| formula | space group | system | method | remark | result |
|---|---|---|---|---|---|
| monoclinic Mo2Si2O7 | C2/m, No. 12 | - | r2SCANh | - | calculated band-gap energy 3.26 eV |
| monoclinic La2Mn2CGe2 | C2/m, No. 12 | neutral Mn-on-Ge antisite (MnGe), supercell size: 28 atoms, reference: pure elements | r2SCAN+rVV10 | doubtful: it includes the strain energy of another functional's geometry | energy of formation -0.37 eV |